DFT results

crystal	symmetry	case	functional	result
wolframite indium tantalate	P2/c	-	r2SCAN with HSE06 band edges	p-type doping limit above the VBM 2.03 eV; n-type doping limit (E_CBM − EF) 0.60 eV
Cl7 Cs1 Ti2 (101̄) surface	P2₁/m	terminated by Cl over 2 Cl, from the bulk band edges	HSE06	surface ionization potential (IP) 6.71 eV
C₅H₅NO₃SZn	P2₁/c	-	r2SCAN+rVV10 shifted to the HSE06 gap	refractive index along the b axis at 589 nm 1.68; a-axis refractive index at 589 nm 1.80; refractive index at 589 nm normal to the ab plane 1.86
Sr2Pt2Zn	C2/c	-	r²SCAN	main component Vzz of the EFG tensor at Sr 8.15 ×10²¹ V/m²; (Vxx − Vyy)/Vzz at the Sr site 0.69; unsigned quadrupole coupling constant (QCC) of Sr 60.1 MHz; highest NQR transition frequency for Sr 9.63 MHz; main component Vzz of the EFG tensor at Zn -7.32 ×10²¹ V/m²; (Vxx − Vyy)/Vzz at the Zn site 0.38